Calculated properties

Zn<sub>2</sub>AgMg<sub>4</sub> (R-3m); r²SCAN; unscreened Drude plasma energy 6.94 eV; minimum unscreened ħω_p over polarizations 6.53 eV; lowest bulk plasmon energy 10.89 eV; −Re(ε)/Im(ε) at a wavelength of 633 nm 0.53; solar absorptance of an opaque sample 24 %; light transmittance τ<sub>v</sub> of a 10 nm layer 16 %